With r2SCAN, we obtain for tetragonal LiHfRh$_{4}$Zn$_{2}$ (#123) a unit-cell volume of 112.6 Å³ and a number of formula units Z of 1.
Calculations on cubic YMgCd$_{2}$ (#225) with r2SCAN yield a cell volume V of 368.2 Å³, a number of formula units Z of 4 and a volume per atom of 23.01 Å³.